First-principles data

r2SCAN+rVV10 predicts that the (010) surface of MnGa11Se30 in No. 1 has a surface energy γ of 0.15 J m⁻². HSE12s gives TaCuGaAl in No. 47 a wavenumber of the lowest-lying optical phonon at the Brillouin zone centre (negative if imaginary) of 128.6 1/cm.